DFT results

At the r2SCAN level, SrAuAs2 [Cmcm] shows an electronic density of states N(EF) with SO coupling of 0.40 per eV per atom.
At the GAM level, monoclinic Cu2CdGeSe2Te2 [C2, No. 5] (ε_biax = -0.8% in the (010) plane) shows a total energy per atom referenced to zero strain of 0.706 meV atom⁻¹ and an avg. in-plane stress (+ = tension) of -0.420 GPa.
According to r2SCAN+rVV10, monoclinic Pt2IrO6 [C2/m, No. 12] (remark: without LO-TO splitting) has a top zone-centre optical mode of 615 cm⁻¹.
At the r2SCAN+rVV10 level, rhombohedral MgMnSe2 [R3m, No. 160] shows a maximum phonon frequency of 327 cm⁻¹, a highest zone-center longitudinal optical phonon frequency of 325 cm⁻¹, a phonon band center of 173 cm⁻¹, a Debye temperature from the mean lattice vibrational frequency of 331 K, a widest gap in the phonon density of states of 32 cm⁻¹ and a phonon zero-point energy EZP of 32.1 meV atom⁻¹.